DFT results

crystal  symmetry  system  functional  result
Co1 Fe4 Ni3  P4mm  +1% biaxial strain in the (100) plane  LAK  net magnetic moment μ 1.89 Bohr magnetons per atom
O3 S4 Sr3 V2  P63  -  r²SCAN  energy above hull (E_hull) 0.0 meV/atom; crystal binding energy relative to isolated atoms 5.31 eV per atom; density 3.76 g/cm3
P2 Zn1  Pna21  conduction electrons  r2SCAN with spin–orbit coupling  largest ratio of power factor to scattering time at room temperature 10 ×10¹⁰ W/(m K² s); largest ratio of power factor to scattering time at 600 K 28 ×10¹⁰ W/(m K² s); largest ratio of power factor to scattering time at 900 K 44 ×10¹⁰ W/(m K² s)
O1 Re1 Tc3  P-3m1  -  r²SCAN  average volume per atom 13.5 A^3/atom
Gd1 O6 Pt1 Sb1  P312  -  r²SCAN  elastic shear modulus 68.0 GPa; Young's modulus (Y) 179 GPa; Poisson coefficient 0.32; density 8.05 g/cm3; inverse volume compressibility 154 GPa; universal anisotropic index 0.48
BaZrO3  R-3  -  r²SCAN  density of states effective mass for electrons 0.67 m_0; NC (300 K) 1.4e+19 cm⁻³; spacing of the two lowest CBs 0.59 eV; hole effective mass 4.7 m_0; effective hole mass for density of states calculations 13 m_0; 300 K effective density of valence-band states NV 1.2e+21 cm⁻³
MgPb3Ga4O10  P1  -  SevenNet-0 (machine-learned potential)  E_f -1.67 eV per atom
B2 Cr1 O6 Sc1  R-3  -  r2SCAN+U and HSE06  wavenumber of the highest-lying longitudinal polar phonon 1394 1/cm
BaLa2MnSe5  I4/mcm  -  r2SCAN+rVV10  energy above hull (E_hull) 0.0 meV/atom; crystal binding energy relative to isolated atoms 5.14 eV per atom; density 5.83 g/cm3
Sn1 Ta1 Ti2  Cmcm  -  r²SCAN  absorption cross section per unit volume of a small sphere in water from 400 to 700 nm 14 μm²/μm³; absorption cross section per unit volume of a small sphere in water from 700 to 1350 nm 5.0 μm²/μm³
Nb2 S7 Sb2  Imm2  -  r2SCAN+rVV10  Bader volume averaged over Nb sites 12.7 Å³; Bader volume averaged over Sb sites 27.2 Å³; Bader volume averaged over S sites 24.3 Å³
Ba2 Cu2 Se5 Zr1  C2/m  -  r2SCAN+rVV10  elastic modulus c46 5.1 GPa